| compound | space group | functional | result |
|---|---|---|---|
| GaBP2 | P3m1 | PBE+D3(BJ) | unit cell volume (4 atoms) 63.23 Å³ |
| NaLi2Nb3Rh3In3 | Imm2 | r2SCAN+SOC | unit cell volume (24 atoms) 387.8 Å³ |
| ordered Zr0.2Ti0.8N | C2/m | GFN1-xTB (tight binding) | unit cell volume 186.6 Å³; number of atoms in the cell 20 |
| NiAuPd3In | P-6m2 | DFT (PBEsol) | unit cell volume (6 atoms) 91.63 Å³ |
| cadmium tin diphosphide chalcopyrite | - | r2SCAN+rVV10 | unit cell volume 403.2 Å³; number of formula units Z 4 |
| CrSn2F6 | P-1 | r2SCAN+U+rVV10 | unit cell volume 138.6 Å³; number of formula units Z 1; volume per atom 15.40 Å³ |
| SnGeSiO6 | P2 | SevenNet-l3i5 (machine-learned potential) | unit cell volume 158.6 Å³; number of formula units Z 1; volume per atom 17.62 Å³ |
| Sb2Ga2STe5 | Cm | r2SCAN+D3(BJ) | unit cell volume 578.7 Å³; number of atoms in the cell 20 |
| ScNaSn | F-43m | DFT (PBEsol) | unit cell volume 299.1 Å³; number of formula units Z 4; volume per atom 24.93 Å³ |
| CaMg4Pd2 | P42/mnm | r2SCAN+rVV10 | unit cell volume 291.3 Å³; number of formula units Z 2 |
| PtCu2 | P-3m1 | MACE-MPA-0 (machine-learned potential) | unit cell volume (Z = 1) 40.53 Å³; volume per atom 13.51 Å³ |
| Cs2RbAgF6 | Fm-3m | optB88-vdW | unit cell volume (Z = 4) 829.7 Å³ |
| tetragonal calcium titanium oxide | I4/mcm | r2SCAN+D3(BJ) | unit cell volume 221.4 Å³; number of formula units Z 4 |
| TiNbRu3Al3 | Pmm2 | PET-MAD-S 1.6 (machine-learned potential) | unit cell volume 117.9 Å³; number of formula units Z 1 |
| Ta2MnFe | P4/mmm | DFT (r2SCAN) | unit cell volume (Z = 1) 56.80 Å³ |
| V3GaN | Cmcm | DFT (PBEsol) | unit cell volume (Z = 4) 231.3 Å³; volume per atom 11.57 Å³ |
| T-yttrium orthoniobate | - | optB88-vdW | unit cell volume (24 atoms) 301.0 Å³; volume per atom 12.54 Å³ |
| NbSnS2Se2 | P-1 | rVV10 | unit cell volume 145.8 Å³; number of atoms in the cell 6; volume per atom 24.29 Å³ |
| KV2SbO8 | Pnma | DFT (r2SCAN) | unit cell volume 706.1 Å³; number of formula units Z 4 |
| NbW | Cmmm | DFT (PBEsol) | unit cell volume 65.67 Å³; number of formula units Z 2 |
| K3H2F | Immm | DFT (PBEsol) | unit cell volume 247.2 Å³; number of formula units Z 2 |
| NaH4GaO4 | P2/m | PBE+D3(BJ) | unit cell volume 89.13 Å³; number of atoms in the cell 10 |
| rock salt zirconium monocarbide | Fm-3m | DFT (PBEsol) | unit cell volume (Z = 4) 101.8 Å³ |
| KTlCr2F6 | Fm-3m | DFT (PBEsol) | unit cell volume 569.8 Å³; number of atoms in the cell 40 |